With r²SCAN+rVV10, we obtain for B3Mo2NbNi [No. 63] a magnetic moment of 0.00 μB per atom. With r²SCAN+rVV10, we obtain for Bi3Te2Cl5 [P3] a magnetic moment of 0.00 μB per atom. Calculations on BaSn2Ge4 [Cmcm] with r²SCAN+rVV10 yield a magnetic moment of 0.00 μB per atom. With r2SCAN, we obtain for K2NaPdF6 [I4/mmm] (remark: the magnetic order is undecided) a magnetic moment of 0.00 μB per atom. Calculations on AlCuNa2P2 [No. 72] with vdW-DF3-opt2 yield a magnetic moment of 0.00 μB per atom. With PBE, we obtain for IrNbSi [No. 62] a magnetic moment of 0.00 μB per atom. Calculations on B2BaC2 [No. 127] with r2SCAN yield a magnetic moment of 0.00 μB per atom. Calculations on Sr3I4 [P63/mmc] with r²SCAN+rVV10 yield a magnetic moment of 0.00 μB per atom.